formula; symmetry; theory; remark; result
intermetallic NiAl₄; P3₁21; SevenNet-l3i5 (machine-learned potential); -; "volume of the conventional unit cell 236.5 Å³; number of atoms in the cell 15"
Rb₂AuVF₈ (rubidium gold vanadium fluoride); Immm; PBE+U; -; "volume of the conventional unit cell 442.6 Å³; number of formula units Z 2"
K₃RbBH₄; P-4m2; r²SCAN; -; "volume of the conventional unit cell 628.2 Å³; number of atoms in the cell 18"
TcGaSi (technetium gallium silicide); P4/nmm; r²SCAN; -; "volume of the conventional unit cell (Z = 2) 80.88 Å³; volume per atom 13.48 Å³"
Sr₂FeZnO₆ (strontium iron zinc oxide); Fm-3m; r²SCAN; -; "volume of the conventional unit cell 465.9 Å³; number of atoms in the cell 40"
Al2Si2O5(OH)4; P1; r2SCAN+rVV10; -; "volume of the conventional unit cell 162.0 Å³; number of atoms in the cell 17; volume per atom 9.530 Å³"
NF₃ (nitrogen trifluoride); I-43m; r2SCAN+rVV10; -; volume of the conventional unit cell (Z = 8) 453.4 Å³
fluorite-type SiO2; Fm-3m; PBEsol+D3; -; "volume of the conventional unit cell 94.29 Å³; number of formula units Z 4"
Fe₂NaO₂N; Cm; r²SCAN; -; "volume of the conventional unit cell 305.3 Å³; number of atoms in the cell 24; volume per atom 12.72 Å³"
La2TiNbGe2; P-4m2; r2SCAN+D3(BJ)+SOC; -; volume of the conventional unit cell (6 atoms) 138.3 Å³
CuCo₂AlO₄ (copper cobalt aluminum oxide); C2/m; MACE-MPA-0 (machine-learned potential); doubtful: it relaxed to a cell whose proportions differ from the given one's by over 8%; volume of the conventional unit cell (16 atoms) 189.8 Å³
GeSiO₄; Cmmm; LDA; -; "volume of the conventional unit cell 102.2 Å³; number of atoms in the cell 12; volume per atom 8.515 Å³"
Ag₁₅Nb₂V₃S₂₀ (silver niobium vanadium sulfide); P-42m; r2SCAN+rVV10; -; volume of the conventional unit cell (40 atoms) 1052 Å³
TiCr₂NbO₈ (titanium chromium niobium oxide); C222; r²SCAN; -; "volume of the conventional unit cell 274.7 Å³; number of formula units Z 2; volume per atom 11.45 Å³"
RbLiPa₂Te₅ (rubidium lithium protactinium telluride); I4/mcm; r2SCAN+rVV10; -; "volume of the conventional unit cell (Z = 4) 1140 Å³; volume per atom 31.67 Å³"
C₁₀H₁₀Br₆IN₂P; C2/m; r2SCAN+D4; -; "volume of the conventional unit cell (60 atoms) 969.7 Å³; volume per atom 16.16 Å³"